Calculated properties

monoclinic GaTe (space group C2/m, no. 12) | DFT-LDA | cell volume 682.6 Å³ | number of formula units Z 12
rhombohedral BaAuGa2 (space group R-3m, no. 166) | r²SCAN | unit-cell volume (hexagonal axes) 306.4 Å³ | number of atoms in the cell 12
cubic ordered Mg0.25Cd0.75Te (space group P-43m, no. 215) | r2SCAN+rVV10 | unit cell volume 274.2 Å³ | number of atoms in the cell 8
orthorhombic Rb2(NH2)Cl (space group Pmn21, no. 31) | r2SCAN+rVV10 | unit cell volume 229.2 Å³ | number of atoms in the cell 12
orthorhombic InBr (space group Cmcm, no. 63) | r2SCAN+rVV10 | conventional cell volume 248.9 Å³ | number of atoms in the cell 8 | volume per atom 31.11 Å³
Hf2CO2 (space group R-3m) | r2SCAN+rVV10 | unit cell volume (hexagonal axes, Z = 3) 198.0 Å³
Ga2I3 (space group P21/c) | HSE06+D3 | unit cell volume (Z = 4) 721.6 Å³
CaMg2CdTe4 (space group I4/mmm) | rMS-RPBEl | unit cell volume 467.1 Å³ | number of atoms in the cell 16
tetragonal Zr2Al (space group I4/mcm, no. 140) | GGA-PBEsol | volume of the unit cell 244.2 Å³ | number of atoms in the cell 12
half-Heusler MnIrSb (space group F-43m, no. 216) | r²SCAN | conventional cell volume (12 atoms) 228.8 Å³
tetragonal SrPd2Sn2 (space group I4/mmm, no. 139) | r2SCAN+SOC | cell volume V 238.9 Å³ | number of formula units Z 2
In2SiTe (space group I-42d) | HSE06+D3 | volume of the conventional unit cell 488.0 Å³ | number of atoms in the cell 16